Computed values

Formula	Space group	Case	Functional	Calculated band gap E_g [eV]
LaSc3O6	Imm2	+1% equibiaxial strain in (010)	GGA-PBEsol	3.5
CaPt2Au4	I4/mmm	-	rev-vdW-DF2	0.0